DFT results

## Fe3CuSb8 (P2/m)
DFT-r2SCAN results
formation energy per atom: 0.08 eV/atom